D022 titanium trialuminide, rhodium dissolved at low concentration by r²SCAN (remark: it replaces Ti) → heat of solution at saturation 0.91 eV, change of volume -5.2 Å³ per solute atom
TaNiF<sub>6</sub> (#139) by PBEsol+DMFT → largest lasting moment of a d shell in the paramagnet 1.963 μB, largest instantaneous moment of a d shell 1.976 μB
SnGaCu<sub>4</sub> (#63) by r²SCAN → mean Bader basin volume (Cu) 12.6 Å³, mean Bader basin volume (Ga) 13.8 Å³, mean Bader basin volume (Sn) 21.2 Å³
TlAtO<sub>3</sub> (#160) by r²SCAN → field gradient Vzz (Tl) -0.021 ×10²¹ V/m², field gradient's asymmetry (Tl) 0.00, field gradient Vzz (At) -59.0 ×10²¹ V/m², field gradient's asymmetry (At) 0.00, field gradient Vzz (O) 12.9 ×10²¹ V/m², field gradient's asymmetry (O) 0.00